Calculated properties

Crystal, Symmetry, Functional, Remark, Result
VFeGaC, "P3̄m1, no. 164", PBEsol, other calculations of this phase find no net moment, magnetic moment 1.35 μB/formula unit
V₂O₅, "C2/m, no. 12", r²SCAN+rVV10, -, total magnetic moment per formula unit 0.00 μB
SrAlO₂F, "P3, no. 143", r2SCAN, -, magnetic moment per formula unit 0.00 μB
Fe₁₃Si₃, "Pm3̄m, no. 221", r2SCAN, -, net moment per formula unit 31.14 μB